DFT results

Crystal, Space group, Theory, Result
CoSi(BO3)2, R-3, r2SCAN+U shifted to the HSE06 gap, n⊥c (λ = 589 nm) 1.82; refractive index nc at 589 nm 1.75
C8H14, "P21/c, no. 14", r2SCAN+rVV10 shifted to the HSE06 gap, refractive index nc at 589 nm 1.58; refractive index along the b axis at 589 nm 1.62; refractive index at 589 nm normal to the bc plane 1.71
CdAl2Te3Se, "P1, no. 1", r2SCAN+rVV10 shifted to the HSE06 gap, "refractive index at 589 nm at 21° to the c axis 2.83; refractive index at 589 nm in a direction 37° from the a axis 2.84; n (λ = 589 nm, E at 48° to b) 2.88"
MnF4, "P42/mnm, no. 136", r2SCAN+U+rVV10 shifted to the HSE06 gap, n⊥c (λ = 589 nm) 1.82; refractive index nc at 589 nm 1.67
Ag2MgPdF6, "C2/m, no. 12", r2SCAN shifted to the HSE06 gap, refractive index along the b axis at 589 nm 1.78; refractive index at 589 nm in a direction 26° from the a axis 1.79; refractive index at 589 nm at 42° to the c axis 1.87
Na2C2, Immm, r2SCAN shifted to the HSE06 gap, index of refraction for a-polarized light (589 nm) 1.56; refractive index along the b axis at 589 nm 1.82; refractive index nc at 589 nm 1.58
La2ScCrSe6, "P21/c, no. 14", r2SCAN shifted to the HSE06 gap, refractive index at 589 nm in a direction 60° from the a axis 3.22; refractive index along the b axis at 589 nm 3.28; refractive index at 589 nm at 26° to the c axis 3.39
CuPdSbS3, "P212121, no. 19", r2SCAN shifted to the HSE06 gap, index of refraction for a-polarized light (589 nm) 3.56; refractive index along the b axis at 589 nm 4.88; refractive index nc at 589 nm 4.65